monoclinic MnPd₂F₆ (No. 4) was studied in r²SCAN+U, where its magnetic moment per formula unit equals 0.00 μB.
monoclinic K₃TbF₆ (No. 14) was studied in DFT-r2SCAN (remark: 4f moments left out), where its total magnetic moment equals 0.00 μB/formula unit.